Simulation summary

Ti$_3$NbCN$_3$ [P4/mmm] / DFT-PBEsol / average DOS within approximately ±0.2 eV of the Fermi level 0.384 states/eV per atom / G$_{VRH}$ 205.2 GPa / VRH Young's modulus 502.6 GPa / c$_{11}$ 676.8 GPa / c$_{12}$ 115.8 GPa / c$_{13}$ 121.7 GPa
Mg$_3$Rh$_2$NiIn$_3$ [P$\bar{6}$2m], (10$\bar{1}$0)-oriented surface, slab thickness = 6.5 Å / GAM / average DOS within approximately ±0.2 eV of the Fermi level 0.501 states/eV per atom
In2GaTe3 [P-3m1], +2% biaxial strain in the (0001) plane / DFT-HSE06 / average DOS within approximately ±0.2 eV of the Fermi level 0.419 states/eV per atom
δ-WN [P-6m2], +6.75% shear strain between [0001] and [1-100] / WC / average DOS within approximately ±0.2 eV of the Fermi level 0.537 states/eV per atom / mean carrier speed at the Fermi energy 6.458 10⁵ m/s
Ag2CdVTe4 [I-42m], -1% uniaxial strain along [001] / DFT (LDA) / average DOS within approximately ±0.2 eV of the Fermi level 0.416 states/eV per atom / spin polarization around the Fermi energy 96.80 % / maximum local spin moment 1.152 μB
rock-salt TaC [Fm-3m] / LAK / average DOS within approximately ±0.2 eV of the Fermi level 0.292 states/eV per atom / mean carrier speed at the Fermi energy 10.39 10⁵ m/s
VSiSb [P4/nmm], in the unit cell of NbSiSb / mBEEF / average DOS within approximately ±0.2 eV of the Fermi level 0.227 states/eV per atom
WMoIrRh [Pmmm] / rev-vdW-DF2 / average DOS within approximately ±0.2 eV of the Fermi level 0.476 states/eV per atom / mean carrier speed at the Fermi energy 7.049 10⁵ m/s / G$_{VRH}$ 174.9 GPa / VRH Young's modulus 443.8 GPa / VRH Poisson's ratio 0.269 / polycrystalline P-wave velocity 5.840 km s⁻¹
PbSiC$_3$ [R3m], in the unit cell of GeSiC$_3$ / rev-vdW-DF2 / average DOS within approximately ±0.2 eV of the Fermi level 0.184 states/eV per atom
NbVI$_6$ [P$\bar{3}$1m] / rev-vdW-DF2 / average DOS within approximately ±0.2 eV of the Fermi level 0.894 states/eV per atom / spin polarization around the Fermi energy 5.41 % / maximum local spin moment 2.166 μB
BaMgCu [P4/nmm] / DFT-HSE06 / average DOS within approximately ±0.2 eV of the Fermi level 0.618 states/eV per atom
Fe$_3$CoPt$_4$ [C2/m] / DFT-PBEsol / average DOS within approximately ±0.2 eV of the Fermi level 0.716 states/eV per atom / spin polarization around the Fermi energy -42.25 % / maximum local spin moment 2.906 μB
Pt$_2$AuSn$_4$, slab model of the (0001) surface, roughly 9 angstroms thick, using the ordered phase's crystallographic axes, outermost tin atoms replaced by aluminum / DFT-PBEsol (remark: doubtful) / average DOS within approximately ±0.2 eV of the Fermi level 0.547 states/eV per atom
Ag$_6$CdGa [P4/mmm] / LDA (VWN) / average DOS within approximately ±0.2 eV of the Fermi level 0.322 states/eV per atom
Nb$_6$AlGaC$_2$ [Amm2], (010)-plane biaxial strain: +3% / BEEF-vdW (remark: doubtful: the average over energy may be far from the value at the Fermi level itself, and can even change the other way) / average DOS within approximately ±0.2 eV of the Fermi level 0.451 states/eV per atom
Hg$_7$In [Fm$\bar{3}$m] / HISS / average DOS within approximately ±0.2 eV of the Fermi level 0.238 states/eV per atom / c$_{11}$ 4.00 GPa / c$_{12}$ 23.33 GPa / c$_{44}$ 4.45 GPa
BaRh2Sb2 [I4/mmm] / DFT-PBEsol / average DOS within approximately ±0.2 eV of the Fermi level 0.734 states/eV per atom
SrPdCuAsSb [P4/nmm], (100)-oriented surface, slab thickness = 9.0 Å / DFT-HSE06 (remark: doubtful) / average DOS within approximately ±0.2 eV of the Fermi level 0.273 states/eV per atom
hafnium indium carbide (Hf$_2$InC) [R3m] / DFT-r2SCAN / average DOS within approximately ±0.2 eV of the Fermi level 0.219 states/eV per atom / mean carrier speed at the Fermi energy 6.711 10⁵ m/s / Drude plasma energy ħω_p averaged over directions 3.973 eV / in-plane Drude plasma frequency 4.765 eV / c-axis Drude plasma frequency 1.398 eV / orientationally averaged ρλ figure of merit 23.19 10⁻¹⁶ Ω m²
LaTaAs$_2$ [R$\bar{3}$m], in the unit cell of LaHfAs$_2$ / DFT-r2SCAN / average DOS within approximately ±0.2 eV of the Fermi level 0.425 states/eV per atom / mean carrier speed at the Fermi energy 3.951 10⁵ m/s / Drude plasma energy ħω_p averaged over directions 2.899 eV / in-plane Drude plasma frequency 3.090 eV / c-axis Drude plasma frequency 2.472 eV / orientationally averaged ρλ figure of merit 25.10 10⁻¹⁶ Ω m²
HfZr$_2$VN$_4$ [P$\bar{6}$m2] / DFT-HSE06 / average DOS within approximately ±0.2 eV of the Fermi level 0.329 states/eV per atom
VCr [Fd$\bar{3}$m], (111)-oriented surface, slab thickness = 6.6 Å / DFT-r2SCAN / average DOS within approximately ±0.2 eV of the Fermi level 0.964 states/eV per atom
ZrAl$_2$N [Cmmm] / HSE03 / average DOS within approximately ±0.2 eV of the Fermi level 0.364 states/eV per atom
WReS3Te [P3m1], +2.25% shear strain between [0001] and [1-100] / optB88-vdW / average DOS within approximately ±0.2 eV of the Fermi level 0.403 states/eV per atom / E(ε) − E(0) 0.347 meV per atom / shear stress τ 0.247 GPa